First-principles data

When trigonal Al7GaN8 (space group P3m1, no. 156) is calculated with PBEsol, the unit cell volume (16 atoms) is 169.2 Å³.
We ran vdW-DF2 on fcc Ir (space group Fm-3m, no. 225) and found that its volume of the conventional unit cell is 63.20 Å³ and its number of atoms in the cell is 4.
We ran PBEsol on zinc-blende InP and found that its unit cell volume is 203.1 Å³ and its number of atoms in the cell is 8.
When CuYSe2 (space group P3m1) is calculated with LDA, the unit cell volume is 97.69 Å³ and the number of formula units Z is 1.
When tetragonal Ge2Hf2Ir (space group P4/mbm, no. 127) is calculated with r²SCAN, the cell volume is 170.1 Å³ and the number of atoms in the cell is 10.
When orthorhombic Al5Cu3 (space group Cmm2, no. 35) is calculated with PET-MAD-S 1.6 (machine-learned potential), the unit cell volume (Z = 2) is 223.1 Å³.
When rhombohedral AuBiSeTe (space group R3m, no. 160) is calculated with PBEsol, the conventional cell volume (hexagonal axes) is 304.8 Å³ and the number of formula units Z is 3.
We ran rVV10 on triclinic Br5H2In (space group P1, no. 1) and found that its volume of the unit cell (8 atoms) is 222.3 Å³.
We ran r²SCAN on LiSrCuCl6 (space group P312) and found that its cell volume V (Z = 1) is 216.4 Å³.
We ran r²SCAN on PrCo2As2 (space group I4/mmm) and found that its unit cell volume is 167.5 Å³, its number of atoms in the cell is 10 and its volume per atom is 16.75 Å³.
We ran r2SCAN+rVV10 on Ac3SbN2 (space group Cmcm) and found that its unit cell volume is 713.0 Å³ and its number of atoms in the cell is 24.
When trigonal InSn (space group P3m1, no. 156) is calculated with PBEsol, the volume of the unit cell is 103.5 Å³ and the number of atoms in the cell is 4.
When orthorhombic Co2O6PtSr (space group Cmmm, no. 65) is calculated with r²SCAN, the volume of the unit cell (Z = 2) is 211.8 Å³.
When rock-salt ZrN (space group Fm-3m) is calculated with optB88-vdW, the unit cell volume is 98.17 Å³ and the number of formula units Z is 4.
We ran PET-OMAD-S (machine-learned potential) on rhombohedral CdHgS5Zn3 (space group R3m, no. 160) and found that its cell volume (hexagonal axes) is 642.7 Å³ and its number of formula units Z is 3.
We ran r2SCAN+D4 on tetragonal MgSrZn5 (space group I-4m2, no. 119) and found that its unit-cell volume is 254.7 Å³, its number of formula units Z is 2 and its volume per atom is 18.19 Å³.